[r2SCAN] ordered SrPt3Ge0.5Si0.5 (space group C2/m): magnitude of the Ge quadrupole coupling constant = 45.8 MHz, maximum germanium nuclear quadrupole resonance (NQR) frequency = 7.60 MHz, principal EFG component Vzz at the Si site = -3.71 ×10²¹ V/m²
[r2SCAN+D3(BJ)-ATM] ordered Cd0.4Zn0.6S0.6Se0.4 (space group Imm2): lowest q = 0 optical phonon frequency ν_opt (minus sign if imaginary) = 41.52 1/cm, mean electronic dielectric constant ε∞ = 5.886, polarization-averaged long-wavelength refractive index = 2.426